Calculated properties

BaSi(PO4)2 (C2/m), As on Si's site, in the growth that favours it most by r2SCAN with HSE06 band edges => defect formation energy ΔH$_D$,q (q = +1, E$_F$ = E$_V$) -2.29 eV, defect formation energy ΔH$_D$,q (q = 0, E$_F$ = E$_V$) 1.27 eV, defect formation energy ΔH$_D$,q (q = -1, E$_F$ = E$_V$) 5.01 eV, defect formation energy ΔH$_D$,q (q = -2, E$_F$ = E$_V$) 11.08 eV, defect formation energy ΔH$_D$,q (q = -3, E$_F$ = E$_V$) 17.20 eV
Si$_3$C (P$\bar{3}$m1) by r²SCAN => lowest optical phonon frequency at Γ (imaginary shown as negative) 100.9 cm⁻¹